Computed values

With PBEsol+DMFT, we obtain for Mg6NiPtPd4 in I4/mmm a coefficient of the T-linear term in the electronic heat capacity of 8.96 mJ/(mol K²).
Calculations on MnNi12Zn3 in P4/mmm with r2SCAN meta-GGA yield an E_hull of 19 meV/atom, a cohesion energy of 4.09 eV atom⁻¹, a total DOS at the Fermi energy of 0.68 per eV per atom, a Sommerfeld parameter γ from the bare DOS at EF of 25.6 mJ/(mol K²) and a density ρ of 8.98 g/cm3.
With a learned potential, harmonic, at constant volume, without any electrons' part, on a structure that the potential relaxed and DFT didn't, we obtain for Ba4HfO6 in R-3c, #167 a constant-volume heat capacity CV at 298 K (MLIP, harmonic approximation) of 240 J/(mol K).
Calculations on amorphous Sb40Se60 (at.%) with r²SCAN+rVV10 (remark: a learned potential made the glass) yield a vibrational entropy (300 K) of 5.46 k_B per atom and a zero-point energy of 21.5 meV/atom.
Calculations on vanadium monoxide (VO) in P4/nmm, #129 with PBEsol+DMFT yield a coefficient of the T-linear term in the electronic heat capacity of 5.908 mJ/(mol K²).
Measurements on Pb3O4 (P42/mbc) find a heat capacity of 147 J/(mol K) (298 K). With r2SCAN meta-GGA, we obtain for lead tetroxide (Pb3O4) in Pbam, #55 a heat capacity at 50 K and constant volume of 48.3 J/(mol K), a heat capacity at 100 K and constant volume of 84.0 J/(mol K), a heat capacity at 200 K and constant volume of 130.9 J/(mol K), a heat capacity at 298 K and constant volume of 151.2 J/(mol K), a heat capacity at 600 K and constant volume of 168.0 J/(mol K) and a heat capacity at 1000 K and constant volume of 172.2 J/(mol K).
With r²SCAN+rVV10, we obtain for BaSrAuAl in R3m, #160 an E_hull of 64 meV/atom, a cohesion energy of 3.41 eV atom⁻¹, a total DOS at the Fermi energy of 0.76 per eV per atom, a Sommerfeld parameter γ from the bare DOS at EF of 7.20 mJ/(mol K²), a density ρ of 4.98 g/cm3 and a formation energy with SOC of -0.493 eV atom⁻¹.
With PBEsol+DMFT, we obtain for Cu2CrSe4 in C2, #5 a coefficient of the T-linear term in the electronic heat capacity of 6.419 mJ/(mol K²).
Calculations on RuAl6 in Cmcm, #63 with r2SCAN meta-GGA yield an E_hull of 0.0 meV/atom, a cohesion energy of 4.32 eV atom⁻¹, a total DOS at the Fermi energy of 0.26 per eV per atom, a Sommerfeld parameter γ from the bare DOS at EF of 4.34 mJ/(mol K²) and a density ρ of 4.02 g/cm3.
Calculations on NiAuAl in I4mm, #107 with r2SCAN meta-GGA yield an E_hull of 85 meV/atom, a cohesion energy of 4.26 eV atom⁻¹, a total DOS at the Fermi energy of 0.36 per eV per atom, a Sommerfeld parameter γ from the bare DOS at EF of 2.58 mJ/(mol K²), a density ρ of 11.4 g/cm3 and a formation energy with SOC of -0.380 eV atom⁻¹.
With r2SCAN meta-GGA, we obtain for Zr2Rh3Ir3 in Pmmm an E_hull of 0.0 meV/atom, a cohesion energy of 6.91 eV atom⁻¹, a total DOS at the Fermi energy of 0.68 per eV per atom, a Sommerfeld parameter γ from the bare DOS at EF of 12.88 mJ/(mol K²), a density ρ of 14.47 g/cm3 and a formation energy with SOC of -0.769 eV atom⁻¹.
Calculations on Sr3STe2 in P-3m1, #164 with PET-OMAD-S (machine-learned potential) yield a 298.15 K entropy of 253.14 J/(mol K).
Calculations on AuNiIn in F-43m, #216 with PBEsol+DMFT yield a coefficient of the T-linear term in the electronic heat capacity of 8.529 mJ/(mol K²).
Calculations on La4BiSb2N2 in C2/m, #12 with r²SCAN+rVV10 yield an E_hull of 89 meV/atom, a cohesion energy of 5.19 eV atom⁻¹, a total DOS at the Fermi energy of 0.18 per eV per atom, a Sommerfeld parameter γ from the bare DOS at EF of 3.78 mJ/(mol K²), a density ρ of 6.75 g/cm3 and a formation energy with SOC of -1.345 eV atom⁻¹.
Calculations on the Pt5Pd (110) surface in P4/mmm, #123 (3.9 Å film) with PBEsol+DMFT yield a coefficient of the T-linear term in the electronic heat capacity of 25.758 mJ/(mol K²).
With PBEsol+DMFT, we obtain for the Ti3Cu2O (001) surface in P4132, #213 (5.0 Å film) a coefficient of the T-linear term in the electronic heat capacity of 17.124 mJ/(mol K²).